First-principles data

B3 aluminum antimonide
functional: r²SCAN
hole Fröhlich coupling constant: 0.13
Frohlich parameter (electron): 0.12

BeCdGe2As4 (I-4)
functional: r²SCAN
hole Fröhlich coupling constant: 0.10
Frohlich parameter (electron): 0.087